First-principles data

crystal & space group & functional & result \\
\hline
Hf$_{2}$Zr$_{3}$Ni$_{2}$ & C2/m, no. 12 & r²SCAN & C$_{11}$ 172 GPa; C$_{12}$ 82.4 GPa; C$_{13}$ 94.0 GPa; C$_{22}$ 187 GPa; C$_{23}$ 81.4 GPa; C$_{33}$ 184 GPa \\
Zr$_{4}$Al$_{11}$Si & Pmmm, no. 47 & r²SCAN & C$_{11}$ 219 GPa; C$_{12}$ 70.0 GPa; C$_{13}$ 55.6 GPa; C$_{22}$ 216 GPa; C$_{23}$ 50.4 GPa; C$_{33}$ 218 GPa \\
Se (selenium) & C222$_{1}$, no. 20 & r²SCAN+rVV10 and r²SCAN & C$_{11}$ 40.3 GPa; C$_{12}$ 2.9 GPa; C$_{13}$ -0.3 GPa; C$_{22}$ 18.7 GPa; C$_{23}$ 17.8 GPa; C$_{33}$ 25.7 GPa \\
C9H16DyNaO9 & P-1 & r²SCAN+rVV10 & C$_{45}$ -1.4 GPa; C$_{46}$ -1.9 GPa; C$_{56}$ 1.6 GPa \\
Ca$_{2}$CuAlO$_{5}$ & Ima2, no. 46 & r²SCAN & C$_{44}$ 75.4 GPa; C$_{55}$ 72.6 GPa; C$_{66}$ 79.9 GPa \\
ZrPd$_{5}$Si & P4/mmm, no. 123 & r²SCAN & C$_{11}$ 250 GPa; C$_{12}$ 161 GPa; C$_{13}$ 137 GPa; C$_{33}$ 280 GPa; C$_{44}$ 67.5 GPa; C$_{66}$ 88.9 GPa \\
Ti$_{2}$ON & P4/mmm, no. 123 & r²SCAN & C$_{11}$ 440 GPa; C$_{12}$ 234 GPa; C$_{13}$ 95.6 GPa; C$_{33}$ 562 GPa; C$_{44}$ 105 GPa; C$_{66}$ 236 GPa \\
Sr$_{3}$AgSn$_{3}$ & C2/m, no. 12 & r²SCAN & C$_{11}$ 72.5 GPa; C$_{12}$ 21.1 GPa; C$_{13}$ 19.4 GPa; C$_{22}$ 80.8 GPa; C$_{23}$ 23.0 GPa; C$_{33}$ 75.8 GPa \\
Cs$_{2}$LiInCl$_{6}$ & R$\bar{3}$m, no. 166 & r²SCAN+rVV10 & C$_{11}$ 42.1 GPa; C$_{12}$ 14.2 GPa; C$_{13}$ 12.4 GPa; C$_{33}$ 49.3 GPa; C$_{44}$ 11.3 GPa; C$_{14}$ 0.3 GPa \\
Ca$_{2}$(O$_{2}$)F$_{2}$ & C2/m, no. 12 & r²SCAN & C$_{11}$ 144 GPa; C$_{12}$ 68.9 GPa; C$_{13}$ 69.4 GPa; C$_{22}$ 152 GPa; C$_{23}$ 69.4 GPa; C$_{33}$ 139 GPa \\
Mo$_{2}$P (dimolybdenum phosphide) & P2$_{1}$/m, no. 11 & r²SCAN & C$_{11}$ 466 GPa; C$_{12}$ 134 GPa; C$_{13}$ 177 GPa; C$_{22}$ 347 GPa; C$_{23}$ 168 GPa; C$_{33}$ 475 GPa \\
Ag$_{2}$PS$_{3}$ (silver hexathiohypodiphosphate) & P2$_{1}$2$_{1}$2$_{1}$, no. 19 & r²SCAN & C$_{11}$ 74.1 GPa; C$_{12}$ 28.0 GPa; C$_{13}$ 21.4 GPa; C$_{22}$ 60.9 GPa; C$_{23}$ 25.6 GPa; C$_{33}$ 41.1 GPa \\
Mg3Ti4(PO4)6 & P-1 & r²SCAN+U & C$_{11}$ 277 GPa; C$_{12}$ 62.6 GPa; C$_{13}$ 56.8 GPa; C$_{22}$ 199 GPa; C$_{23}$ 90.7 GPa; C$_{33}$ 168 GPa \\
Y$_{2}$Ni$_{3}$PdGa$_{4}$ & P$\bar{4}$m2, no. 115 & r²SCAN & C$_{11}$ 151 GPa; C$_{12}$ 101 GPa; C$_{13}$ 109 GPa; C$_{33}$ 160 GPa; C$_{44}$ 55.9 GPa; C$_{66}$ 44.6 GPa \\
Mn$_{3}$CrO$_{6}$ & P1, no. 1 & r²SCAN+U & C$_{44}$ 76.9 GPa; C$_{55}$ 90.1 GPa; C$_{66}$ 85.8 GPa; C$_{14}$ 3.4 GPa; C$_{15}$ 0.1 GPa; C$_{16}$ 11.3 GPa \\
Ca$_{2}$Pd$_{6}$Sn & C2/m, no. 12 & r²SCAN & C$_{11}$ 153 GPa; C$_{12}$ 75.3 GPa; C$_{13}$ 79.3 GPa; C$_{22}$ 159 GPa; C$_{23}$ 91.9 GPa; C$_{33}$ 151 GPa \\
Tb$_{6}$Ni$_{2}$Sn & Immm, no. 71 & r²SCAN & C$_{11}$ 90.7 GPa; C$_{12}$ 36.5 GPa; C$_{13}$ 49.2 GPa; C$_{22}$ 86.3 GPa; C$_{23}$ 44.5 GPa; C$_{33}$ 91.8 GPa \\